Computed values

Crystal  Space group  Functional  Colour CIELAB (L*)  Colour CIELAB (b*)  Colour CIELAB (C*)
Ba2ScCmO6  Fm-3m, no. 225  r2SCAN  37  -11  12